First-principles data

Within r2SCAN meta-GGA, Ca8Ir2Sn in C2 is found to have a plasma energy ħω_p of 1.88 eV, an RMS Fermi velocity of 2.85 ×10⁵ m/s, a ρ$_{0λ}$ product of 43.4 ×10⁻¹⁶ Ω m², a minimum plasma frequency of 1.53 eV, a highest plasma frequency ω$_{p}$ in any direction of 2.22 eV and a product of bulk resistivity and mean free path (ρ$_{0λ}$) along the optimal axis of 32.5 ×10⁻¹⁶ Ω m². Within r2SCAN meta-GGA, Cu$_{2}$Mg$_{2}$Pt$_{3}$ in Cmmm, orthorhombic is found to have a plasma energy ħω_p of 5.73 eV, an RMS Fermi velocity of 7.69 ×10⁵ m/s, a ρ$_{0λ}$ product of 12.2 ×10⁻¹⁶ Ω m², a minimum plasma frequency of 5.17 eV, a highest plasma frequency ω$_{p}$ in any direction of 6.05 eV and a product of bulk resistivity and mean free path (ρ$_{0λ}$) along the optimal axis of 10.3 ×10⁻¹⁶ Ω m². Within r2SCAN meta-GGA, Ta4GaC2S in P-6m2 is found to have a plasma energy ħω_p of 4.92 eV, an RMS Fermi velocity of 6.58 ×10⁵ m/s, a ρ$_{0λ}$ product of 14.2 ×10⁻¹⁶ Ω m², a minimum plasma frequency of 2.17 eV, a highest plasma frequency ω$_{p}$ in any direction of 5.82 eV and a product of bulk resistivity and mean free path (ρ$_{0λ}$) along the optimal axis of 10.3 ×10⁻¹⁶ Ω m². Within r2SCAN meta-GGA, Ni$_{2}$Y$_{2}$Zn$_{15}$ in R$\bar{3}$m, rhombohedral is found to have a plasma energy ħω_p of 3.85 eV, an RMS Fermi velocity of 4.51 ×10⁵ m/s, a ρ$_{0λ}$ product of 16.4 ×10⁻¹⁶ Ω m², a minimum plasma frequency of 3.41 eV, a highest plasma frequency ω$_{p}$ in any direction of 4.60 eV and a product of bulk resistivity and mean free path (ρ$_{0λ}$) along the optimal axis of 11.9 ×10⁻¹⁶ Ω m². Au6ZnGe in I4/mmm was studied in r2SCAN meta-GGA, where its plasma energy ħω_p equals 6.47 eV, its RMS Fermi velocity equals 9.90 ×10⁵ m/s, its ρ$_{0λ}$ product equals 12.1 ×10⁻¹⁶ Ω m², its minimum plasma frequency equals 5.70 eV, its highest plasma frequency ω$_{p}$ in any direction equals 6.82 eV and its product of bulk resistivity and mean free path (ρ$_{0λ}$) along the optimal axis equals 11.2 ×10⁻¹⁶ Ω m². ZrTeS in C2/m was studied in r2SCAN+rVV10, where its plasma energy ħω_p equals 0.43 eV, its RMS Fermi velocity equals 2.33 ×10⁵ m/s, its ρ$_{0λ}$ product equals 737 ×10⁻¹⁶ Ω m², its minimum plasma frequency equals 0.16 eV, its highest plasma frequency ω$_{p}$ in any direction equals 0.55 eV and its product of bulk resistivity and mean free path (ρ$_{0λ}$) along the optimal axis equals 512 ×10⁻¹⁶ Ω m². Within r2SCAN meta-GGA, Ni12CuGe3 in P4/mmm is found to have a plasma energy ħω_p of 2.66 eV, an RMS Fermi velocity of 1.96 ×10⁵ m/s, a ρ$_{0λ}$ product of 16.2 ×10⁻¹⁶ Ω m², a minimum plasma frequency of 2.01 eV, a highest plasma frequency ω$_{p}$ in any direction of 2.93 eV and a product of bulk resistivity and mean free path (ρ$_{0λ}$) along the optimal axis of 13.6 ×10⁻¹⁶ Ω m². Within r2SCAN meta-GGA, ordered LaPt$_{2}$Sb$_{1.5}$As$_{0.5}$ in P$\bar{4}$m2, tetragonal is found to have a plasma energy ħω_p of 3.77 eV, an RMS Fermi velocity of 6.54 ×10⁵ m/s, a ρ$_{0λ}$ product of 24.0 ×10⁻¹⁶ Ω m², a minimum plasma frequency of 2.29 eV, a highest plasma frequency ω$_{p}$ in any direction of 4.33 eV and a product of bulk resistivity and mean free path (ρ$_{0λ}$) along the optimal axis of 18.4 ×10⁻¹⁶ Ω m². Within r2SCAN+U, Sr3Mn2MoO9 in P-3m1 is found to have a plasma energy ħω_p of 0.95 eV, an RMS Fermi velocity of 3.57 ×10⁵ m/s, a ρ$_{0λ}$ product of 211 ×10⁻¹⁶ Ω m², a minimum plasma frequency of 0.67 eV, a highest plasma frequency ω$_{p}$ in any direction of 1.07 eV and a product of bulk resistivity and mean free path (ρ$_{0λ}$) along the optimal axis of 171 ×10⁻¹⁶ Ω m². NiSnTm in Pnma, orthorhombic was studied in r2SCAN meta-GGA, where its plasma energy ħω_p equals 3.71 eV, its RMS Fermi velocity equals 4.64 ×10⁵ m/s, its ρ$_{0λ}$ product equals 17.5 ×10⁻¹⁶ Ω m², its minimum plasma frequency equals 3.30 eV, its highest plasma frequency ω$_{p}$ in any direction equals 4.41 eV and its product of bulk resistivity and mean free path (ρ$_{0λ}$) along the optimal axis equals 12.1 ×10⁻¹⁶ Ω m². IrNi$_{5}$ in Amm2, orthorhombic was studied in r2SCAN meta-GGA, where its plasma energy ħω_p equals 4.89 eV, its RMS Fermi velocity equals 2.94 ×10⁵ m/s, its ρ$_{0λ}$ product equals 8.06 ×10⁻¹⁶ Ω m², its minimum plasma frequency equals 4.21 eV, its highest plasma frequency ω$_{p}$ in any direction equals 5.99 eV and its product of bulk resistivity and mean free path (ρ$_{0λ}$) along the optimal axis equals 5.18 ×10⁻¹⁶ Ω m². NbPd2Pt2 in C2/m was studied in r2SCAN meta-GGA, where its plasma energy ħω_p equals 3.71 eV, its RMS Fermi velocity equals 3.41 ×10⁵ m/s, its ρ$_{0λ}$ product equals 13.8 ×10⁻¹⁶ Ω m², its minimum plasma frequency equals 3.52 eV, its highest plasma frequency ω$_{p}$ in any direction equals 4.02 eV and its product of bulk resistivity and mean free path (ρ$_{0λ}$) along the optimal axis equals 11.6 ×10⁻¹⁶ Ω m². BiIn$_{2}$SbTe$_{4}$ in P2/m, monoclinic was studied in r2SCAN+rVV10, where its plasma energy ħω_p equals 1.14 eV, its RMS Fermi velocity equals 6.18 ×10⁵ m/s, its ρ$_{0λ}$ product equals 256 ×10⁻¹⁶ Ω m², its minimum plasma frequency equals 0.97 eV, its highest plasma frequency ω$_{p}$ in any direction equals 1.22 eV and its product of bulk resistivity and mean free path (ρ$_{0λ}$) along the optimal axis equals 218 ×10⁻¹⁶ Ω m². Al$_{8}$VZn$_{2}$ in C2/m, monoclinic was studied in r2SCAN meta-GGA, where its plasma energy ħω_p equals 4.22 eV, its RMS Fermi velocity equals 5.41 ×10⁵ m/s, its ρ$_{0λ}$ product equals 16.7 ×10⁻¹⁶ Ω m², its minimum plasma frequency equals 3.64 eV, its highest plasma frequency ω$_{p}$ in any direction equals 4.50 eV and its product of bulk resistivity and mean free path (ρ$_{0λ}$) along the optimal axis equals 14.8 ×10⁻¹⁶ Ω m². Within r2SCAN meta-GGA, Al$_{11}$LaNi in C2/m, monoclinic is found to have a plasma energy ħω_p of 5.82 eV, an RMS Fermi velocity of 7.12 ×10⁵ m/s, a ρ$_{0λ}$ product of 11.2 ×10⁻¹⁶ Ω m², a minimum plasma frequency of 4.87 eV, a highest plasma frequency ω$_{p}$ in any direction of 6.68 eV and a product of bulk resistivity and mean free path (ρ$_{0λ}$) along the optimal axis of 8.89 ×10⁻¹⁶ Ω m². Within r2SCAN meta-GGA, PtZr$_{2}$ in Pnma, orthorhombic is found to have a plasma energy ħω_p of 1.95 eV, an RMS Fermi velocity of 1.92 ×10⁵ m/s, a ρ$_{0λ}$ product of 29.4 ×10⁻¹⁶ Ω m², a minimum plasma frequency of 1.52 eV, a highest plasma frequency ω$_{p}$ in any direction of 2.49 eV and a product of bulk resistivity and mean free path (ρ$_{0λ}$) along the optimal axis of 20.0 ×10⁻¹⁶ Ω m². Within r2SCAN+U, Mn$_{2}$O$_{7}$Pt$_{2}$ in Fd$\bar{3}$m, cubic is found to have a plasma energy ħω_p of 1.59 eV, an RMS Fermi velocity of 1.97 ×10⁵ m/s, a ρ$_{0λ}$ product of 41.5 ×10⁻¹⁶ Ω m² and a spin polarisation of the current of 100 %. Au$_{8}$V in I4/mmm, tetragonal was studied in r2SCAN meta-GGA, where its plasma energy ħω_p equals 3.75 eV, its RMS Fermi velocity equals 4.36 ×10⁵ m/s, its ρ$_{0λ}$ product equals 17.6 ×10⁻¹⁶ Ω m², its minimum plasma frequency equals 3.53 eV, its highest plasma frequency ω$_{p}$ in any direction equals 4.15 eV and its product of bulk resistivity and mean free path (ρ$_{0λ}$) along the optimal axis equals 14.1 ×10⁻¹⁶ Ω m². Within r2SCAN meta-GGA, GaMg$_{3}$Sn$_{4}$Sr$_{2}$ in P$\bar{4}$m2, tetragonal is found to have a plasma energy ħω_p of 4.34 eV, an RMS Fermi velocity of 10.0 ×10⁵ m/s, a ρ$_{0λ}$ product of 29.4 ×10⁻¹⁶ Ω m², a minimum plasma frequency of 0.59 eV, a highest plasma frequency ω$_{p}$ in any direction of 5.30 eV and a product of bulk resistivity and mean free path (ρ$_{0λ}$) along the optimal axis of 19.8 ×10⁻¹⁶ Ω m². HfMoTa in Amm2, orthorhombic was studied in r2SCAN meta-GGA, where its plasma energy ħω_p equals 3.69 eV, its RMS Fermi velocity equals 3.28 ×10⁵ m/s, its ρ$_{0λ}$ product equals 13.2 ×10⁻¹⁶ Ω m², its minimum plasma frequency equals 1.84 eV, its highest plasma frequency ω$_{p}$ in any direction equals 4.34 eV and its product of bulk resistivity and mean free path (ρ$_{0λ}$) along the optimal axis equals 9.67 ×10⁻¹⁶ Ω m². Within r2SCAN meta-GGA, Ca12Cu6Ga in Im-3 is found to have a plasma energy ħω_p of 2.28 eV, an RMS Fermi velocity of 2.78 ×10⁵ m/s and a ρ$_{0λ}$ product of 28.2 ×10⁻¹⁶ Ω m². Within r2SCAN meta-GGA, AgCaIn$_{4}$ in Cmcm, orthorhombic is found to have a plasma energy ħω_p of 4.48 eV, an RMS Fermi velocity of 8.29 ×10⁵ m/s, a ρ$_{0λ}$ product of 22.1 ×10⁻¹⁶ Ω m², a minimum plasma frequency of 3.66 eV, a highest plasma frequency ω$_{p}$ in any direction of 5.24 eV and a product of bulk resistivity and mean free path (ρ$_{0λ}$) along the optimal axis of 17.4 ×10⁻¹⁶ Ω m². OP$_{3}$Sr$_{6}$ in Cmc2$_{1}$, orthorhombic was studied in r2SCAN+rVV10, where its plasma energy ħω_p equals 1.41 eV, its RMS Fermi velocity equals 3.16 ×10⁵ m/s, its ρ$_{0λ}$ product equals 82.6 ×10⁻¹⁶ Ω m², its minimum plasma frequency equals 1.10 eV, its highest plasma frequency ω$_{p}$ in any direction equals 1.75 eV and its product of bulk resistivity and mean free path (ρ$_{0λ}$) along the optimal axis equals 54.0 ×10⁻¹⁶ Ω m². Ru$_{4}$VZr$_{3}$ in P4/mmm, tetragonal was studied in r2SCAN meta-GGA, where its plasma energy ħω_p equals 2.95 eV, its RMS Fermi velocity equals 3.89 ×10⁵ m/s, its ρ$_{0λ}$ product equals 26.1 ×10⁻¹⁶ Ω m², its minimum plasma frequency equals 2.91 eV, its highest plasma frequency ω$_{p}$ in any direction equals 2.97 eV and its product of bulk resistivity and mean free path (ρ$_{0λ}$) along the optimal axis equals 25.5 ×10⁻¹⁶ Ω m². Within r2SCAN+U, Ba$_{3}$NiO$_{5}$ in I4/mcm, tetragonal is found to have a plasma energy ħω_p of 1.29 eV, an RMS Fermi velocity of 1.95 ×10⁵ m/s, a ρ$_{0λ}$ product of 63.6 ×10⁻¹⁶ Ω m², a minimum plasma frequency of 0.22 eV, a highest plasma frequency ω$_{p}$ in any direction of 1.58 eV and a product of bulk resistivity and mean free path (ρ$_{0λ}$) along the optimal axis of 43.0 ×10⁻¹⁶ Ω m². Within r2SCAN meta-GGA, PtS$_{8}$Ti$_{4}$ in C2/m, monoclinic is found to have a plasma energy ħω_p of 1.93 eV, an RMS Fermi velocity of 3.39 ×10⁵ m/s, a ρ$_{0λ}$ product of 48.1 ×10⁻¹⁶ Ω m², a minimum plasma frequency of 1.54 eV, a highest plasma frequency ω$_{p}$ in any direction of 2.44 eV and a product of bulk resistivity and mean free path (ρ$_{0λ}$) along the optimal axis of 33.1 ×10⁻¹⁶ Ω m². Within r2SCAN meta-GGA, BaGe$_{2}$PdSn in I4mm, tetragonal is found to have a plasma energy ħω_p of 5.13 eV, an RMS Fermi velocity of 8.37 ×10⁵ m/s, a ρ$_{0λ}$ product of 16.4 ×10⁻¹⁶ Ω m², a minimum plasma frequency of 4.09 eV, a highest plasma frequency ω$_{p}$ in any direction of 5.58 eV and a product of bulk resistivity and mean free path (ρ$_{0λ}$) along the optimal axis of 14.5 ×10⁻¹⁶ Ω m². Rb4IO6 in R-3c was studied in r2SCAN meta-GGA, where its plasma energy ħω_p equals 0.26 eV, its RMS Fermi velocity equals 0.35 ×10⁵ m/s, its ρ$_{0λ}$ product equals 277 ×10⁻¹⁶ Ω m², its minimum plasma frequency equals 0.24 eV, its highest plasma frequency ω$_{p}$ in any direction equals 0.27 eV and its product of bulk resistivity and mean free path (ρ$_{0λ}$) along the optimal axis equals 270 ×10⁻¹⁶ Ω m². As$_{2}$SnSr$_{2}$ in P4/mbm, tetragonal was studied in r2SCAN+rVV10, where its plasma energy ħω_p equals 3.34 eV, its RMS Fermi velocity equals 5.25 ×10⁵ m/s, its ρ$_{0λ}$ product equals 25.3 ×10⁻¹⁶ Ω m², its minimum plasma frequency equals 3.26 eV, its highest plasma frequency ω$_{p}$ in any direction equals 3.37 eV and its product of bulk resistivity and mean free path (ρ$_{0λ}$) along the optimal axis equals 24.7 ×10⁻¹⁶ Ω m². YZrPd2 in Amm2 was studied in r2SCAN meta-GGA, where its plasma energy ħω_p equals 3.75 eV, its RMS Fermi velocity equals 4.09 ×10⁵ m/s, its ρ$_{0λ}$ product equals 15.2 ×10⁻¹⁶ Ω m², its minimum plasma frequency equals 3.60 eV, its highest plasma frequency ω$_{p}$ in any direction equals 3.90 eV and its product of bulk resistivity and mean free path (ρ$_{0λ}$) along the optimal axis equals 14.1 ×10⁻¹⁶ Ω m². Within r2SCAN+rVV10, As$_{2}$Cs$_{2}$PbS$_{6}$ in P$\bar{3}$m1, trigonal is found to have a plasma energy ħω_p of 0.41 eV, an RMS Fermi velocity of 2.38 ×10⁵ m/s, a ρ$_{0λ}$ product of 869 ×10⁻¹⁶ Ω m², a minimum plasma frequency of 0.19 eV, a highest plasma frequency ω$_{p}$ in any direction of 0.48 eV and a product of bulk resistivity and mean free path (ρ$_{0λ}$) along the optimal axis of 630 ×10⁻¹⁶ Ω m². Within r2SCAN meta-GGA, Co$_{2}$GeSc$_{2}$ in Immm, orthorhombic is found to have a plasma energy ħω_p of 3.27 eV, an RMS Fermi velocity of 4.29 ×10⁵ m/s, a ρ$_{0λ}$ product of 22.4 ×10⁻¹⁶ Ω m², a minimum plasma frequency of 1.82 eV, a highest plasma frequency ω$_{p}$ in any direction of 4.92 eV and a product of bulk resistivity and mean free path (ρ$_{0λ}$) along the optimal axis of 10.9 ×10⁻¹⁶ Ω m².